First-principles data

CrMoB<sub>4</sub> (space group #186) by DFT-r2SCAN => density 6.26 g/cm³, cohesive energy 6.03 eV/atom, states at Fermi level 0.296 per eV per atom
AlB2-type hafnium diboride (space group #191), at 5 GPa by PET-OMAD-S (machine-learned potential) => bulk modulus 240 GPa; vs experimental value: HfB2 (P6/mmm) at ambient pressure: bulk modulus 222 GPa